Calculated properties

Task: estimate the r2SCAN result for BeSi2O5 (Pnma).
Answer: volumetric mass density 3.38 g cm⁻³, signed distance to the hull of all other phases (positive above) 147 meV atom⁻¹ and E_coh per atom 6.29 eV per atom